When the 57Fe Mössbauer spectrum of Fe2I8KPd [P-1] is calculated with r2SCAN+rVV10, the isomer shift against α-iron (Fe) is 0.59 mm/s, the quadrupole splitting (Fe) is 1.66 mm/s, the field gradient Vzz (Fe) is 9.82 ×10²¹ V/m², the field gradient's asymmetry (Fe) is 0.29 and the spin moment in atomic sphere (Fe) is 3.55 μB.